With HSE06, we obtain for Cu on Zn's site in wurtzite ZnO (space group P63mc) a transition level above valence band (+1/0) of 0.19 eV and a transition level below conduction band (+1/0) of 2.34 eV.
Calculations on a S antisite on the Ge site in Ag2GeS3 (space group Cmc21) with r2SCAN with HSE06 band edges (remark: further charges may be stable) yield a transition level above valence band (0/-1) of 1.06 eV, a transition level below conduction band (0/-1) of 0.57 eV, a transition level above valence band (-1/-2) of 1.58 eV and a transition level below conduction band (-1/-2) of 0.06 eV.
With r2SCAN with HSE06 band edges, we obtain for a C dopant on an O site in alpha-PbO2-type GeO2 (space group Pbcn) (remark: further charges may be stable) a transition level above valence band (+2/+1) of 1.87 eV and a transition level below conduction band (+2/+1) of 2.11 eV.
Calculations on a F dopant on a S site in Ag2HgGeS4 (space group Pc) (2a (0.37, 0.33, 0.27)) with r2SCAN with HSE06 band edges yield a transition level above valence band (+1/0) of 1.52 eV, a transition level below conduction band (+1/0) of 0.01 eV, a transition level above valence band (0/-1) of 1.53 eV and a transition level below conduction band (0/-1) of 0.00 eV.
Calculations on interstitial H in SrZn2O3 (space group Immm) with DD-RSH-CAM yield a transition level above valence band (+1/-1) of 3.92 eV and a transition level below conduction band (+1/-1) of 0.46 eV.
Calculations on C on N's site next to Mn on Ga's site in wurtzite GaN (space group P63mc) with HSE06 yield a transition level above valence band (+1/0) of 1.22 eV, a transition level below conduction band (+1/0) of 1.98 eV, a transition level above valence band (0/-1) of 1.65 eV, a transition level below conduction band (0/-1) of 1.55 eV, a transition level above valence band (-1/-2) of 3.05 eV and a transition level below conduction band (-1/-2) of 0.15 eV.
With HSE06, we obtain for a Mo dopant on a vanadium site in scheelite-type ScVO4 (space group I41/a) (remark: further charges may be stable) a transition level above valence band (+1/0) of 3.22 eV and a transition level below conduction band (+1/0) of 0.76 eV.
With r2SCAN with HSE06 band edges, we obtain for a Cu interstitial in tetragonal As2O5 (remark: further charges may be stable) a transition level above valence band (+2/+1) of 1.56 eV and a transition level below conduction band (+2/+1) of 2.13 eV.
Calculations on a Cu vacancy in Cu2AlBS4 (space group I-4) (crystallographic site 2c, frac. coords. [0, 0.5, 0.25]) with r2SCAN with HSE06 band edges yield a transition level above valence band (0/-1) of 0.19 eV and a transition level below conduction band (0/-1) of 2.81 eV.
Calculations on a Ga vacancy in beta-Ga2O3 with r2SCAN (remark: v_Ga(+1) can rearrange into a lower defect; the host may rearrange around v_Ga(+1); v_Ga can rearrange into a lower defect) yield a transition level above valence band (+1/-1) of 0.55 eV.
Calculations on a Zn vacancy in AgZnGaS3 (space group Cm) with HSE06 (remark: further charges may be stable) yield a transition level above valence band (-1/-2) of 0.70 eV and a transition level below conduction band (-1/-2) of 1.23 eV.
With r2SCAN with HSE06 band edges, we obtain for a Si dopant on an Al site in ordered Ga0.25Al0.75As (space group P-43m) a transition level above valence band (+1/0) of 1.88 eV and a transition level below conduction band (+1/0) of 0.02 eV.